* CdBeS2 (space group Pna21): HSE06 hybrid DFT electronic dielectric constant 5.16, optical refractive index 2.27, birefringence 0.053, R (below Eg) 0.151, electronic polarizability αe 10.6 Å³ per formula unit
* rock-salt calcium monosulfide: r2SCAN meta-GGA strongest IR peak position 228 cm^-1, IR intensity of the most intense mode 889 km/mol, total infrared absorption intensity 889 km/mol, highest polar longitudinal optical phonon frequency 350 cm^-1 [experimental value: zone-centre LO phonon = 342 cm⁻¹]
* intermetallic BaAu (space group R-3m, #166): PET-OMat-S (machine-learned potential) formation energy per atom -0.6 eV per atom
* TiAl3-type HfGa3: r2SCAN meta-GGA phonon contribution to the Helmholtz free energy (T = 50 K) 26 meV atom⁻¹, phonon contribution to the Helmholtz free energy (T = 100 K) 21 meV atom⁻¹, phonon contribution to the Helmholtz free energy (T = 200 K) 0.0 meV atom⁻¹, phonon contribution to the Helmholtz free energy (T = 298 K) -33 meV atom⁻¹, phonon contribution to the Helmholtz free energy (T = 600 K) -178 meV atom⁻¹, phonon contribution to the Helmholtz free energy (T = 1000 K) -429 meV atom⁻¹